DFT results

r2SCAN gives Cs3PS4 in Pnma a unit cell volume of 1092 Å³, a number of atoms in the cell of 32 and a volume per atom of 34.14 Å³.

vdW-DF-C09 predicts that the chromium niobium oxide CrNbO$_{4}$ in I$\bar{4}$m2 has a unit cell volume of 142.0 Å³ and a number of atoms in the cell of 12.